DFT results

[r2SCAN meta-GGA] Ta3Be2 [P4/mbm], (201) surface: work function = 4.74 eV